Simulation summary

Task: estimate the r2SCAN meta-GGA result for MgNbPt6 (space group P4/mmm).
Answer: Mg-site V_zz 0.28 ×10²¹ V/m², η of the EFG at Mg 0.00, Mg NQCC (absolute value) 1.33 MHz, position of the highest-frequency peak in the magnesium NQR spectrum 0.399 MHz and η of the EFG at Nb 0.00

Task: estimate the r2SCAN meta-GGA result for PbFCl-type ClNdO (temp. 300 K).
Answer: median speed of the phonons responsible for heat conduction along the easiest heat-flow direction 2.1 km/s and median relaxation time of heat-carrying phonons along the highest-κ direction 4.8 ps

Q: What does r2SCAN meta-GGA give for PbCr4S8 (space group C2/m)?
A: The Cr-projected spin moment magnitude from a calculation with spin-orbit coupling is 2.58 μ_B, the S-projected spin moment magnitude from a calculation with spin-orbit coupling is 0.16 μ_B and the spin contribution to the total magnetic moment with SOC is 10.00 μB per formula unit.

Task: estimate the r2SCAN meta-GGA result for CaLa2Si4Zn4 (space group Immm).
Answer: ε″ (interband, 3 eV) 17 and ε″ (interband, 5 eV) 8.3

Task: estimate the r2SCAN meta-GGA result for V2W3Mo3 (space group Immm).
Answer: 450 nm reflectance 55 %, 550 nm reflectance 56 %, 633 nm reflectance 60 % and 650 nm reflectance 61 %

Q: What does r2SCAN meta-GGA give for Ba5Ca2Sr2 (space group P-3m1)?
A: The shortest Ba–Ba distance is 4.01 angstrom, the minimum barium–calcium bond distance d_min is 4.04 angstrom, the minimum strontium–calcium bond distance d_min is 4.15 angstrom and the minimum barium–strontium bond distance d_min is 4.22 angstrom.

Q: What does r2SCAN meta-GGA give for CoFeMn2P2 (space group Pmc21)?
A: The magnetic moment per atom is 0.00 μB/atom.

Q: What does r²SCAN+rVV10 with HSE06 band edges give for N at the Te position (N_Te) in BeCd3Te4 (space group P-43m) (at the chemical potential limit most favorable to the defect)?
A: The ΔE_f(q = +1) with the Fermi energy at the VBM is 4.97 eV, the ΔE_f(q = 0) with the Fermi energy at the VBM is 4.42 eV and the ΔE_f(q = -1) with the Fermi energy at the VBM is 4.54 eV.

Task: estimate the HSE06 hybrid DFT result for AlMgZr8 (space group P4/m).
Answer: theoretical band-gap energy 0.00 eV

Task: estimate the r2SCAN meta-GGA result for Co3InSc4 (space group P4/mmm).
Answer: real relative permittivity (n² − k²) at 633 nm 6.7 and imaginary permittivity ε″ at 633 nm 15

Task: estimate the G0W0+BSE result for Na2PbCdCl6 (space group R3) (+1.5% uniaxial strain along [1-100]).
Answer: binding energy of the lowest Q = 0 exciton 0.787 eV, E_opt (first bright exciton) 5.350 eV and refractive index at 589 nm including excitonic effects 1.908

Task: estimate the r2SCAN meta-GGA result for Ba4CuO12Re2 (space group C2/m).
Answer: VB effective density of states at 300 K 7.6e+20 cm⁻³, energy offset ΔE to the next same-spin valence band 0.28 eV and E_VBM − E_VBM(opposite spin) 0.21 eV

Task: estimate the HSE06 hybrid DFT result for the Li–P complex (Li_Ga–P_N) in GaN (remark: Li_Ga–P_N(+4) can rearrange into a lower defect; Li_Ga–P_N(+4) has rearranged away from the named sites; Li_Ga–P_N(+2) can rearrange into a lower defect; Li_Ga–P_N can rearrange into a lower defect).
Answer: transition level ε(4+/2+) measured from the VBM 0.10 eV and transition level ε(4+/2+) measured down from the CBM 3.10 eV

Task: estimate the r²SCAN+U result for Mo2O12P3 (space group P1).
Answer: fully spin-polarised energy range at the top of the valence band 0.44 eV and absolute difference between majority- and minority-spin CBM energies 0.08 eV

Q: What does r2SCAN meta-GGA give for S4SiSr2 (space group P21/m)?
A: The E_f is -1.82 eV atom⁻¹.

Task: estimate the r²SCAN shifted to the HSE06 gap result for CaS8Si2Y2 (space group Cc).
Answer: threshold energy for direct absorption of 1 per micrometer 3.81 eV, theoretical onset energy in excess of the band gap E_g 0.06 eV, threshold energy for direct absorption of 10 per micrometer 4.33 eV, α at 589 nm (direct transitions only) 0.00 per μm and ideal solar cell efficiency for a 0.5 μm thick absorber with direct absorption only 0.3 %

Q: What does r2SCAN meta-GGA give for Y9Sn4Se10 (space group Cmmm)?
A: The theoretical band-gap energy is 0.00 eV.

Q: What does r²SCAN with spin–orbit coupling give for negative charge carriers (e⁻) in GeO8P2Pb (space group C2/c)?
A: The thermopower S with 1e+18 carriers/cm³ at 900 K is -662 μV/K, the thermopower S with 1e+19 carriers/cm³ at 900 K is -464 μV/K, the thermopower S with 1e+20 carriers/cm³ at 900 K is -271 μV/K and the thermopower S with 1e+21 carriers/cm³ at 900 K is -106 μV/K.

Task: estimate the DFT-LDA result for BaBi2In4 (space group P42/mnm) (remark: doubtful: it includes the strain energy of another functional's geometry).
Answer: E_f -0.25 eV atom⁻¹

Task: estimate the r2SCAN meta-GGA result for Ga3Ni5Sn2 (space group Cmcm).
Answer: ε″ (interband, 0.5 eV) 68, ε″ (interband, 0.75 eV) 44, ε″ (interband, 1 eV) 25, ε″ (interband, 1.25 eV) 16, ε″ (interband, 1.5 eV) 14 and ε″ (interband, 2 eV) 13

Task: estimate the HSE12s+SOC result for Pt3Rh (space group Pm-3m) (pressurized to 2 GPa).
Answer: theoretical band-gap energy 0.00 eV

Q: What does r2SCAN meta-GGA give for the Hf2Pd (310) surface (space group I4/mcm)?
A: The vacuum work function is 3.82 eV.

Task: estimate the HSE06 hybrid DFT result for LaMn2O12Sr3Ti2 (space group R-3m).
Answer: theoretical band-gap energy 1.93 eV

Task: estimate the HSE06 hybrid DFT result for MoO6Sn2 (space group P21/c).
Answer: volume 11.8 A^3/atom